Computed values

wurtzite tin carbide (space group P63mc) / DFT (PBEsol) / unit cell volume (Z = 2) 64.00 Å³
Li2In2GeSe6 (space group Cc) / rVV10 / unit cell volume (Z = 4) 1177 Å³ / volume per atom 26.74 Å³
Ba2SrUO6 (space group R-3) / r²SCAN+rVV10 / unit cell volume (hexagonal axes, Z = 3) 516.0 Å³ / volume per atom 17.20 Å³
SiGeS2Se2 (space group Imma) / rVV10 / unit cell volume (24 atoms) 613.6 Å³ / volume per atom 25.57 Å³
InBSb2 (space group P3m1) / DFT (PBE) / unit cell volume (Z = 1) 107.9 Å³ / volume per atom 26.97 Å³
Mn5Fe4Al3 (space group C2/m) / r2SCAN meta-GGA / unit cell volume (Z = 2) 323.3 Å³ / volume per atom 13.47 Å³
B3 magnesia / r2SCAN meta-GGA / unit cell volume (Z = 4) 94.66 Å³ / volume per atom 11.83 Å³
Ba2RuCdN (space group P4/mmm) / r2SCAN meta-GGA / unit cell volume 130.4 Å³ / number of formula units Z 1 / volume per atom 26.07 Å³
Ba4Sb2Te (space group Pnma) / r²SCAN+rVV10 / unit cell volume (Z = 4) 1243 Å³
tetragonal CsPb2Cl5 / r²SCAN+rVV10 / unit cell volume 947.5 Å³ / number of atoms in the cell 32 / volume per atom 29.61 Å³
Sr2Mg3Cd (space group R-3m) / r2SCAN meta-GGA / unit cell volume (hexagonal axes) 542.5 Å³ / number of atoms in the cell 18 / volume per atom 30.14 Å³
Sc2AlInSe6 (space group Cm) / rev-vdW-DF2 / unit cell volume 492.0 Å³ / number of formula units Z 2
YAg (space group P63/mmc) / r2SCAN meta-GGA / unit cell volume 107.2 Å³ / number of formula units Z 2
FeSn2SbO8 (space group Immm) / r²SCAN+U / unit cell volume 278.4 Å³ / number of formula units Z 2
KLi5H4At2 (space group C222) / optB88-vdW / unit cell volume (24 atoms) 424.6 Å³
V7CrFe8Sb8 (space group F-43m) / r2SCAN meta-GGA / unit cell volume (Z = 4) 1639 Å³
U3Zr6C7N2 (space group P-31m) / r2SCAN meta-GGA / unit cell volume (Z = 1) 245.3 Å³ / volume per atom 13.63 Å³
Ga3NAs2 (space group I-4m2) / PBEsol+D3 / unit cell volume (12 atoms) 221.2 Å³
Si2As2Te (space group Imm2) / r2SCAN meta-GGA / unit cell volume 251.4 Å³ / number of atoms in the cell 10
Sr2MgP2 (space group P21/c) / r²SCAN+rVV10 / unit cell volume (20 atoms) 523.8 Å³ / volume per atom 26.19 Å³
Ge2H2O3 (space group Fd-3m) / r²SCAN+rVV10 / unit cell volume 1328 Å³ / number of atoms in the cell 112 / volume per atom 11.86 Å³
VNi2Al (space group P4/mmm) / vdW-DF-cx / unit cell volume 46.81 Å³ / number of atoms in the cell 4 / volume per atom 11.70 Å³
CaPtH4 (space group Immm) / PET-OMAD-S (machine-learned potential) (remark: doubtful: it relaxed to a cell whose proportions differ from the given one's by over 8%) / unit cell volume 124.5 Å³ / number of atoms in the cell 12
diamond cubic tin / SevenNet-0 (machine-learned potential) / unit cell volume 293.1 Å³ / number of atoms in the cell 8 / volume per atom 36.64 Å³